First-principles data

Compound	Space group	Theory	Remark	Result
orthorhombic NbMoWReS$_8$	Pmm2	GFN1-xTB (tight binding)	doubtful: it relaxed to a cell whose proportions differ from the given one's by over 8%	cell volume (12 atoms) 202.3 Å³
rhombohedral CdZnSn$_2$O$_6$	R3	HISS	-	cell volume (hexagonal axes) 358.0 Å³; number of formula units Z 3; volume per atom 11.93 Å³